| formula | symmetry | functional | result |
|---|---|---|---|
| SrMnRhP2 | I-4m2 | r2SCAN | volume of the conventional unit cell 184.8 Å³; number of atoms in the cell 10 |
| CsGeI2Br | No. 47 | optB88-vdW | volume of the conventional unit cell 200.3 Å³; number of formula units Z 1 |